Simulation summary

Formula; Symmetry; Theory; Result
Ca2CuGa4Pt3; P-4m2, No. 115; r²SCAN; ρλ figure of merit along the worst transport axis 25.3 ×10⁻¹⁶ Ω m²
CaSe5Y4; R-3m, No. 166; r²SCAN; "ε_2^inter(0.5 eV) 32; ε_2^inter(0.75 eV) 16; ε_2^inter(1 eV) 31; ε_2^inter(1.25 eV) 10; ε_2^inter(1.5 eV) 5.3; ε_2^inter(2 eV) 1.9"